Simulation summary

BiAlTeO6 in P-31c (at 600 K) was studied in r2SCAN meta-GGA, where its upper cut-off frequency enclosing 50% of the integrated spectral thermal conductivity κ(ω) for 100 nm grains equals 93 cm-1 and its upper cut-off frequency enclosing 90% of the integrated spectral thermal conductivity κ(ω) for 100 nm grains equals 405 cm-1.
Within r2SCAN meta-GGA, ZrSnO₄ (zirconium tin oxide) in Cmmm (evaluated at temperature T = 600 K) is found to have a lattice component of thermal conductivity (κl) of 13 W m-1 K-1, an isotopically pure lattice thermal conductivity of 14 W m-1 K-1, a polycrystalline lattice thermal conductivity (100 nm grain size) of 9.4 W m-1 K-1, a phononic thermal diffusivity of 4.4 mm²/s, a CV per unit volume of 3.06 MJ/(m³ K) and a heat-capacity-weighted mean anharmonic linewidth relative to frequency (%) of 3.0.
Within r2SCAN meta-GGA, PdZrF₆ (palladium zirconium fluoride) in P3̄1c is found to have a first moment of the normalized palladium partial phonon density of states of 159 cm-1, a first moment of the normalized zirconium partial phonon density of states of 231 cm-1 and a first moment of the normalized fluorine partial phonon density of states of 282 cm-1.
Sr₂Ni₅Si₄ (strontium nickel silicide) in C2/m was studied in r2SCAN meta-GGA, where its elastic constant C46 equals -13.5 GPa.
SnGe₅Se₁₂ in C2 (+2% [100] uniaxial strain, lateral dimensions fixed) was studied in HSE06 hybrid DFT, where its calculated band-gap energy equals 2.47 eV.
Li3PaPu3S8 in R-3m was studied in r2SCAN meta-GGA, where its electron DOS mass mde equals 16 m_0, its effective density of states at the conduction band edge at 300 K equals 1.7e+21 cm⁻³, its spacing of the two lowest conduction bands in the spin channel of the CBM equals 0.00 eV, its opposite-spin CB edge relative to the overall CB minimum equals 0.85 eV, its effective mass of a hole (m*h) equals 16 m_0 and its density-of-states mass md* for holes equals 5.3 m_0.
potassium dititanate in C2/m was studied in DFT (PBEsol), where its mean atomic volume equals 15.4 Å^3/atom.
melt-quenched amorphous (HfO₂)₀.₃₅(TiO₂)₀.₃₅(ZrO₂)₀.₃ was studied in r²SCAN+rVV10 (remark: a learned potential made the glass), where its Cahill minimum lattice thermal conductivity at 300 K equals 1.0 W m-1 K-1, its Cahill-Pohl lower limit to the thermal conductivity at high T equals 1.1 W m-1 K-1, its P-wave velocity VP equals 5.27 km/s and its transverse sound velocity equals 2.77 km/s.
Fm-3m KCl(110) on C2/c Lu2SiO5(10-1) was studied in r²SCAN+rVV10, where its work of separation (WoS) equals 0.539 J/m^2, its minimum distance across the interface d_min equals 2.67 angstrom and its dipole-induced potential shift at the interface equals -1.60 eV.
Within r2SCAN meta-GGA, Cu2ScO4 in C2/c is found to have a mean atomic volume of 9.9 Å^3/atom.
CuBe₄O₅ (copper beryllium oxide) in P4̄m2 was studied in r²SCAN+U, where its modulus of elasticity in shear equals 83 GPa and its Young's modulus (Y) equals 220 GPa.
Within r2SCAN meta-GGA, the Ba-Ir-Zn compound BaIrZn₂ in Cmcm is found to have an imaginary part of the interband dielectric function at 3 eV of 9.8 and an imaginary part of the interband dielectric function at 5 eV of 4.1.
Ba3SrSn2 in Ibam was studied in r2SCAN meta-GGA, where its first moment of the normalized barium partial phonon density of states equals 64 cm-1, its first moment of the normalized strontium partial phonon density of states equals 99 cm-1 and its first moment of the normalized tin partial phonon density of states equals 81 cm-1.
Within r²SCAN+rVV10, CoRbOSe in P2₁ is found to have an energy above hull (E_hull) of 209 meV/atom, an atomization energy per atom of 3.84 eV atom⁻¹ and a D_calc of 4.16 g cm⁻³.
Within r2SCAN meta-GGA, Rb2GdDyO4 in P-3m1 is found to have a conduction-band effective mass parallel to the ab plane of 0.67 m_0 and an electron m* (∥ c) of 0.93 m_0.
cesium sodium scandium chloride double perovskite in Fm3̄m ((001)-plane biaxial strain: +2%, cell clamped out of plane) was studied in DFT (PBEsol) (remark: doubtful), where its hole conductivity effective mass (directional harmonic mean) equals 1.786 m_0.
Within DFT (PBEsol), Ca₂HFBr₂ in P4̄m2 (remark: doubtful: it relaxed to a cell whose proportions differ from the given one's by over 8%; without LO-TO splitting) is found to have a highest-frequency Γ mode without LO–TO splitting of 950 cm-1.
Holes in GaGeO3 in P-31m was studied in r²SCAN with spin–orbit coupling, where its thermopower at 900 K for a doping level of 1e+18 cm⁻³ equals 756 uV/K, its thermopower at 900 K for a doping level of 1e+19 cm⁻³ equals 558 uV/K, its thermopower at 900 K for a doping level of 1e+20 cm⁻³ equals 362 uV/K and its thermopower at 900 K for a doping level of 1e+21 cm⁻³ equals 177 uV/K.
Within r²SCAN+rVV10, PbBi₆Te₁₀ (lead bismuth telluride) in R3̄m (evaluated at temperature T = 300 K) is found to have a lattice component of thermal conductivity (κl) of 1.2 W m-1 K-1, an isotopically pure lattice thermal conductivity of 1.2 W m-1 K-1, a polycrystalline lattice thermal conductivity (100 nm grain size) of 0.97 W m-1 K-1, a phononic thermal diffusivity of 1.0 mm²/s, a CV per unit volume of 1.17 MJ/(m³ K) and a heat-capacity-weighted mean anharmonic linewidth relative to frequency (%) of 2.4.
the Ti-V-W compound Ti₂V₂W₃ in R3̄m was studied in r2SCAN meta-GGA, where its g(EF) equals 0.87 per eV per atom.
ZnNdSbO in P4/nmm (evaluated at temperature T = 600 K) was studied in r2SCAN meta-GGA, where its median mean free path of heat-carrying phonons equals 4.8 nm, its median speed of heat-carrying phonons equals 2.0 km/s and its median relaxation time of heat-carrying phonons equals 2.9 ps.
Within r2SCAN meta-GGA, CsVO₅Se in P2₁ is found to have an elastic constant C11 of 34.0 GPa, an elastic constant C12 of 17.8 GPa, an elastic constant C13 of 18.6 GPa, an elastic constant C22 of 49.9 GPa, an elastic constant C23 of 29.3 GPa and an elastic constant C33 of 47.0 GPa.
SrMgFeP₂O₈ in P1̄ was studied in r²SCAN+U, where its bulk elastic modulus equals 89 GPa.
MnFe2 in C2/m was studied in r2SCAN meta-GGA, where its bulk elastic modulus equals 111 GPa.
Within r²SCAN+rVV10, C₁₆H₁₀BrNO₄ in P1̄ is found to have an electron effective mass in a direction tilted 8 degrees from the a axis of 7.2 m_0 and a [111]-direction electron mass of 20 m_0.
Within r2SCAN meta-GGA, Rh₄GeAs₃ in Pm (remark: metallic, and in good metals electrons carry most of the heat) is found to have a Pugh's ductility index (B/G) of 2.38, a longitudinal wave speed cL of 5.36 km/s, a transverse elastic wave velocity vt of 2.78 km/s, a Debye velocity of 3.12 km/s, a TD of 373 K and a minimum lattice thermal conductivity of 0.98 W m-1 K-1.
Rb₃NaCe₃S₈ (rubidium sodium cerium sulfide) in R3̄m was studied in r²SCAN+rVV10 shifted to the HSE06 gap, where its calculated onset–gap separation (E_onset − E_gap) equals 0.11 eV, its direct absorption onset at α = 10 μm⁻¹ equals 2.57 eV, its α at 589 nm (direct transitions only) equals 1.4 per μm and its maximum theoretical PV efficiency for a 0.5-micrometer-thick absorber (direct absorption only) equals 19.6 %.
Within HSE06 with spin–orbit coupling, MgBe₂As₂ (magnesium beryllium arsenide) in P3̄m1 is found to have an intrinsic electrical conductivity divided by the relaxation time at 600 K of 0.0011 ×10¹⁸ per Ω m s and an intrinsic electrical conductivity divided by the relaxation time at 900 K of 0.031 ×10¹⁸ per Ω m s.
La2W3O12 in C2/c was studied in r2SCAN meta-GGA, where its cohesive energy Ec including the spin-orbit interaction equals 6.66 eV atom⁻¹.
Within r2SCAN meta-GGA, NiAs-type nickel bismuthide in P6₃/mmc is found to have a modulus of elasticity in shear of 41.5 GPa, a Young's modulus (Y) of 110 GPa, a transverse contraction ratio of 0.32, a D_calc of 11.6 g cm⁻³, a bulk modulus (K) of 102 GPa and an A^U of 0.21.
the Ir-In compound IrIn₆ in P4/mmm ((001) biaxial strain, ε = -3%) was studied in HSE06 hybrid DFT, where its DOS near EF (about ±0.2 eV) equals 0.419 states/eV per atom and its mean biaxial stress (tension positive) equals -3.259 GPa.
Within r2SCAN meta-GGA, the (112) surface of HfCuSi in I4/mmm is found to have a surface energy σ of 1.83 J/m^2.